crystal & space group & method & electron mean free path at room temperature [nm] \\
\hline
LaOs2Si2 & I4/mmm & phonons alone in PBEsol, at 300 K & 8.6 \\